DFT results

HSE06 predicts that Cd2BeTe3 [Cmc21] has a computed band gap of 2.26 eV.
r2SCAN+U gives AgCoInF₆ [P-31c, #163] a bulk over shear modulus of 3.41, a longitudinal sound speed of 3.78 km/s, a transverse sound speed of 1.73 km/s, a mean sound speed of 1.95 km/s, a Debye temperature of 237 K and a minimum lattice thermal conductivity of 0.67 W/(m K).
r2SCAN predicts that AlB4N5 [I-4m2] (-2.25% biaxial strain in the (001) plane) (remark: without LO-TO splitting) has a highest zone-center phonon of 1253 cm-1.
r2SCAN predicts that Cs2B2S3O13 [P21/c] has an electron density of states mass of 0.56 m_e, an effective density of conduction states at 300 K of 1e+19 per cm³, a distance to the next conduction band of 0.57 eV, a hole mass of 17 m_e, a hole density of states mass of 14 m_e and an effective density of valence states at 300 K of 1.3e+21 per cm³.
r2SCAN+rVV10 shifted to the HSE06 gap gives SrCuCmSe3 [Cmcm] a computed onset above band gap of 0.67 eV, an onset of direct absorption at 10 per μm of 3.01 eV, a direct absorption at 589 nm of 0.00 per μm and an efficiency of an ideal solar cell 0.5 μm thick by direct absorption of 8.7 %.
HSE06 gives the (100) face of niobium oxide arsenate [P4/n, #85] (13.2 Å slab) a computed band gap of 4.16 eV.
r2SCAN+U gives Mg₁₄ZnNiO₁₆ [P4/mmm, #123] (temp. 600 K) a lattice thermal conductivity (a) of 13 W/(m K), a lattice thermal conductivity (b) of 13 W/(m K) and a lattice thermal conductivity (c) of 13 W/(m K).
PET-OMAD-S (machine-learned potential) gives WMo₂AlN₄ [P3m1, #156] a bulk modulus of 248 GPa.
r2SCAN predicts that Ra(BF₄)₂ [C2/m, #12] has a hole mass (along b) of 9.8 m_e and a hole mass (at 4° from a) of 16 m_e.
HSE06 gives the (11-2) face of Bi₄SeS₅ [C2/m, #12] (Bi₂S₂ termination above SeS, from the bulk band edges) a surface ionization energy of 5.38 eV.
r2SCAN+SOC gives bismuth disulfide [C2/m, #12] (remark: The undoped crystal's own electrons and holes change the coefficient by 10 μV/K or more up to 10¹⁸ per cm³ at 900 K, and the second set's often at heavier doping and lower temperature too. Those values hang on the gap, and on giving electrons and holes the same relaxation time. r2SCAN usually makes a gap too narrow. HSE06 gives these bands a gap of 1.23 eV) a undoped Seebeck coefficient (best conducting, 600 K) of -151 μV/K, a undoped Seebeck coefficient (best conducting, 900 K) of -62 μV/K, a undoped Seebeck coefficient (second, 600 K) of 452 μV/K, a undoped Seebeck coefficient (second, 900 K) of 333 μV/K, a undoped Seebeck coefficient (third, 600 K) of 328 μV/K and a undoped Seebeck coefficient (third, 900 K) of 196 μV/K.
PBEsol gives AlB₂N₃ [I-4m2, #119] (biaxially strained by +2.25% in the (110) plane, cell otherwise fixed) an energy relative to the unstrained cell of 15.77 meV/atom and a mean in-plane stress, positive in tension of 14.94 GPa.
MACE-MPA-0 (machine-learned potential) gives CdPbS₂ [P4/mmm, #123] a volume of 24.1 Å³/atom.
r2SCAN+U gives Ba2MnCmO6 [Fm-3m] a site moments (Mn) of 2.86 μB, a site moments (Cm) of 5.64 μB and a site moments (O) of -0.09 μB.
r2SCAN predicts that Sc₁₁Mg₉Co₄ [Cmmm, #65] has a plasma frequency of 2.53 eV, a rms Fermi velocity of 2.73 ×10⁵ m/s, a resistivity times mean free path of 23.4 ×10⁻¹⁶ Ω m², a lowest plasma frequency of 2.27 eV, a highest plasma frequency of 2.94 eV and a resistivity times mean free path along best axis of 17.8 ×10⁻¹⁶ Ω m².
r2SCAN+rVV10 gives Sb₂B₃N₃Te₂S [P321, #150] a formation energy of -0.83 eV/atom.
r2SCAN+rVV10 gives C13H16N6O [P-1] a field gradient Vzz (O) of 15.6 ×10²¹ V/m², a field gradient's asymmetry (O) of 0.92, a quadrupole coupling size (O) of 9.64 MHz and a highest NQR line (O) of 2.59 MHz.
r2SCAN+rVV10 gives K6OTe2 [P-3m1] an energy above hull of 0.0 meV/atom, a cohesive energy of 2.73 eV/atom, a density of 2.93 g/cm³ and a formation energy with spin-orbit coupling of -1.236 eV/atom.
r2SCAN with HSE06 band edges predicts that the interface between largely disordered Y₃Mo and amorphous Al₂O₃ (remark: a learned potential made the glass; doubtful) has a hole barrier of 5.095 eV.
r2SCAN gives Ca4MgSi2N6 [Fddd] a volume of 13.5 Å³/atom.
HSE06 with independent particles predicts that PbCm₂S₄ [I-42d, #122] (wavelength: 193) has an absorption coefficient at 193 nm on HSE06's bands of 151.53 per μm, an electronic permittivity by independent particles on HSE06's bands of 8.27 and a Abbe number on HSE06's bands of 10.0.
LDA gives Ta₂NbMoC₃ [R3m, #160] a density of states within about 0.2 eV of the Fermi level of 0.443 states/eV per atom.
r2SCAN predicts that EuPdGa₃ [Cmcm, #63] has a quadrupole coupling size (Pd) of 66.7 MHz and a highest NQR line (Pd) of 19.3 MHz.
PBEsol predicts that Li₇Mn₅O₁₂ [P2/m, #10] ((100) plane strained biaxially by -2%) has a density of states within about 0.4 eV of the Fermi level of 0.266 states/eV per atom, a spin polarisation near the Fermi level of -98.04 %, a largest spin moment on one atom of 2.159 μB, an energy relative to the unstrained cell of 6.536 meV/atom and a mean in-plane stress, positive in tension of -6.567 GPa.
LAK predicts that tantalum pentoxide [C2/m, #12] ((010) plane strained biaxially by -2.25%) has a hole mass (harmonic mean over directions) of 1.315 m_e.
r2SCAN predicts that Ag₂GaAlO₄ [I-4, #82] (temp. 300 K) has a lattice thermal conductivity within one 100 nm grain (a) of 1.0 W/(m K), a lattice thermal conductivity within one 100 nm grain (b) of 1.0 W/(m K) and a lattice thermal conductivity within one 100 nm grain (c) of 0.78 W/(m K).
r2SCAN predicts that Sc₄Mg₃Rh [P4/mmm, #123] has a volume of 21.6 Å³/atom.
r2SCAN predicts that KRhPu2S4 [Cmcm] has a states at Fermi level with spin-orbit coupling of 0.90 per eV per atom.
r2SCAN predicts that mercuric sulfate [Pmn2₁, #31] has an electron Frohlich coupling of 2.60, an electron polaron binding of 98 meV, an electron polaron mass of 0.64 m_e and a mean longitudinal polar phonon of 36 meV.
LDA predicts that AsSb₂Te₄ [R-3m, #166] has a bulk modulus of 51 GPa.
r2SCAN predicts that Zr₃BP [Cmcm, #63] has an absorption of a small sphere in water (400 to 700 nm) of 13 μm²/μm³ and an absorption of a small sphere in water (700 to 1350 nm) of 5.1 μm²/μm³.
HSE06 gives CrGeN₂ [P6₃/mmc, #194] a lowest optical phonon at the zone centre (negative if imaginary) of -525.0 cm⁻¹.